Calculated properties

RbAuO in I4/mmm
functional: DFT-HSE06
total spin moment: 0.00 μB/formula unit

NdSmO$_2$Br$_2$ in Pmma
functional: r2SCANh
remark: 4f moments left out
total spin moment: 0.00 μB/formula unit

BaLu$_2$Hf$_4$S$_{12}$ in Cmcm
functional: r2SCAN+rVV10
total spin moment: 0.00 μB/formula unit

Sr$_2$Cd$_2$P$_3$ in C2/m
functional: DFT-r2SCAN
total spin moment: 0.00 μB/formula unit

Rb2Ge2O5 in C2/c
functional: DFT-HSE06
total spin moment: 0.00 μB/formula unit

FeIr$_3$ in P2/m
functional: DFT-r2SCAN
total spin moment: 0.00 μB/formula unit

MoO$_2$F in P4/mmm
functional: r2SCAN+rVV10
total spin moment: 0.00 μB/formula unit

ScGa$_3$N$_4$ in P3m1
functional: DFT-r2SCAN
total spin moment: 0.05 μB/formula unit